Formula, Space group, Functional, Absolute CBM offset between spin channels [eV], "Energy of the next band above the CBM at the same k-point, relative to the CBM [eV]", Minimum energy spacing between the highest and second-highest valence bands near the band edge [eV], Smallest principal effective mass of holes [m_0], Largest principal effective mass of holes [m_0], Absolute VBM offset between spin channels [eV]
Ga1 Li1 O2, No. 122, "a calculation of effective masses (r2SCAN on HSE06's structure, without spin-orbit coupling)", 0.00, 3.10, 0.00, 2.05, 2.47, 0.00
As1 Bi1 O3, No. 14, "a calculation of effective masses (r2SCAN on HSE06's structure, without spin-orbit coupling)", 0.00, 0.22, 0.09, 1.61, 4.68, 0.00